First-principles data

r2SCAN run on Al2Sr2TlF11 (I4/mmm, no. 139) finished: ΔE_hull = 9 meV/atom, cohesive energy (E_coh) = 5.19 eV atom⁻¹, mass density = 4.65 g/cc, ΔH_f (incl. SOC) = -3.771 eV atom⁻¹
r2SCAN+rVV10 run on HgMg3Br8 (R-3m, no. 166) finished: ΔE_hull = 16 meV/atom, cohesive energy (E_coh) = 2.91 eV atom⁻¹, mass density = 4.60 g/cc, ΔH_f (incl. SOC) = -1.397 eV atom⁻¹
r2SCAN run on HoI3O9 (P2_1/c, no. 14) (remark: 4f levels left out) finished: ΔE_hull = 0.0 meV/atom, mass density = 5.82 g/cc, ΔH_f (incl. SOC) = -1.057 eV atom⁻¹ [measured: HoI3O9 (phase not stated): density 5.92 g/cm³ (calculated X-ray density), formation enthalpy -1381 kJ/mol, or -1.101 eV/atom (298.15 K)]
r2SCAN+U+rVV10 run on FeKBr3 (Pnma, no. 62) finished: ΔE_hull = 0.0 meV/atom, mass density = 4.08 g/cc
r2SCAN+U run on Ba2CuAs2O8 (C2/m, no. 12) finished: ΔE_hull = 3 meV/atom, mass density = 4.56 g/cc
r2SCAN run on RuAgO4F (C2/m, no. 12) finished: ΔE_hull = 90 meV/atom, cohesive energy (E_coh) = 3.82 eV atom⁻¹, mass density = 4.11 g/cc
r2SCAN+rVV10 run on NbTlOI4 (C2, no. 5) finished: ΔE_hull = 0.0 meV/atom, cohesive energy (E_coh) = 3.62 eV atom⁻¹, mass density = 6.03 g/cc, ΔH_f (incl. SOC) = -1.048 eV atom⁻¹
r2SCAN run on CuH2Se2O6 (P2_1/c, no. 14) finished: ΔE_hull = 0.0 meV/atom, cohesive energy (E_coh) = 3.65 eV atom⁻¹, mass density = 3.83 g/cc
r2SCAN run on KTlB2H8 (R-3m, no. 166) finished: ΔE_hull = 3 meV/atom, cohesive energy (E_coh) = 3.10 eV atom⁻¹, mass density = 3.03 g/cc, ΔH_f (incl. SOC) = -0.252 eV atom⁻¹
r2SCAN+rVV10 run on Dy2KCl7 (P2_1/c, no. 14) (remark: 4f levels left out) finished: ΔE_hull = 0.0 meV/atom, mass density = 3.82 g/cc
r2SCAN+rVV10 run on Sc3MnK3Se8 (R-3m, no. 166) finished: ΔE_hull = 45 meV/atom, cohesive energy (E_coh) = 4.30 eV atom⁻¹, mass density = 3.92 g/cc
r2SCAN run on RbCO (I4/mmm, no. 139) finished: ΔE_hull = 353 meV/atom, cohesive energy (E_coh) = 4.65 eV atom⁻¹, mass density = 3.41 g/cc
r2SCAN+rVV10 run on Pu3Rb4SbTe8 (R-3m, no. 166) finished: ΔE_hull = 0.0 meV/atom, cohesive energy (E_coh) = 3.57 eV atom⁻¹, mass density = 6.02 g/cc, ΔH_f (incl. SOC) = -1.221 eV atom⁻¹
r2SCAN+rVV10 run on YAsS3 (Ama2, no. 40) finished: ΔE_hull = 82 meV/atom, cohesive energy (E_coh) = 4.54 eV atom⁻¹, mass density = 3.21 g/cc
r2SCAN+U run on MgCo3P4O14 (P2_1/c, no. 14) finished: ΔE_hull = 46 meV/atom, mass density = 3.87 g/cc
r2SCAN+rVV10 run on VKH2Cl8 (P-1, no. 2) finished: ΔE_hull = 36 meV/atom, cohesive energy (E_coh) = 2.97 eV atom⁻¹, mass density = 2.17 g/cc